Calculated properties

With DFT-PBEsol, we obtain for Sr2Mg2ZnAu3In4 (Cm, monoclinic) a unit-cell volume (Z = 2) of 563.5 Å³ and a volume per atom of 23.48 Å³.
With HSE06+D3, we obtain for GaSeBr (Pnma, orthorhombic) a volume of the conventional unit cell (Z = 4) of 319.2 Å³ and a volume per atom of 26.60 Å³.
With PET-OMAD-S (machine-learned potential), we obtain for TaGe (F-43m) a unit cell volume (Z = 4) of 192.5 Å³ and a volume per atom of 24.07 Å³.
With DFT (r2SCAN), we obtain for Ti2SnC MAX phase a volume of the conventional unit cell (Z = 2) of 119.0 Å³.
With DFT (r2SCAN), we obtain for SrAgPb (P63/mmc, hexagonal) a unit cell volume of 172.5 Å³ and a number of formula units Z of 2.
With r2SCAN+rVV10, we obtain for NbMoSSe3 (P3m1, trigonal) a volume of the unit cell of 124.5 Å³ and a number of atoms in the cell of 6.
Calculations on AgIn5Sb (I4mm) with DFT-PBEsol yield a volume of the unit cell (Z = 2) of 339.3 Å³.
Calculations on MnRhSb (P4/nmm, tetragonal) with DFT (r2SCAN) yield a cell volume of 110.3 Å³ and a number of atoms in the cell of 6.
With hybrid DFT (HSE06), we obtain for RbCdTlCl6 (P312, trigonal) a volume of the unit cell (9 atoms) of 296.6 Å³.
Calculations on Pa2MoSi2 (P4/mbm, tetragonal) with DFT (r2SCAN) yield a unit cell volume of 195.2 Å³ and a number of formula units Z of 2.
Calculations on La2RhSe (R-3m, rhombohedral) with DFT-PBEsol yield a volume of the unit cell (hexagonal axes) of 319.4 Å³, a number of formula units Z of 3 and a volume per atom of 26.61 Å³.
Calculations on CdZrF6 (P-31c) with DFT-PBEsol yield a volume of the conventional unit cell of 261.4 Å³ and a number of formula units Z of 2.
With PBE+D3, we obtain for Al6AsSb5 (Cm, monoclinic) a unit cell volume (Z = 2) of 688.4 Å³.
Calculations on beta-La with DFT-PBE yield a cell volume V (4 atoms) of 148.3 Å³.
With DFT (r2SCAN), we obtain for BaMgF2 (R-3m, rhombohedral) a unit cell volume (hexagonal axes) of 280.8 Å³ and a number of atoms in the cell of 12.
With DFT (r2SCAN), we obtain for Zr2AuZn (Pmmn, orthorhombic) a unit cell volume of 154.2 Å³ and a number of formula units Z of 2.
With DFT-PBEsol, we obtain for ZrTa3C3Si (R3m) a unit cell volume (hexagonal axes, 24 atoms) of 307.3 Å³ and a volume per atom of 12.80 Å³.
With r2SCAN+U, we obtain for Cu2TaNbO6 (C2/m, monoclinic) a unit cell volume of 549.2 Å³ and a number of formula units Z of 4.
Calculations on CdZnSSe (P3m1, trigonal) with DFT-PBE yield a unit cell volume of 98.55 Å³ and a number of atoms in the cell of 4.
With ADP (force field), we obtain for body-centered cubic Ni a unit cell volume of 21.23 Å³ and a number of atoms in the cell of 2.
Calculations on Sc31AsO64 (Cm) with DFT (r2SCAN) yield a cell volume of 2033 Å³, a number of formula units Z of 2 and a volume per atom of 10.59 Å³.
Calculations on Ni4Ru3Al (Pmmm) with DFT-PBEsol yield a unit cell volume (8 atoms) of 95.05 Å³ and a volume per atom of 11.88 Å³.
With PET-OMat-S (machine-learned potential), we obtain for Ru4Ge3C (R3, rhombohedral) a cell volume V (hexagonal axes, 24 atoms) of 331.1 Å³.
With MACE-MPA-0 (machine-learned potential), we obtain for BaIrNiZn (R3m, rhombohedral) a cell volume (hexagonal axes) of 269.9 Å³, a number of formula units Z of 3 and a volume per atom of 22.49 Å³.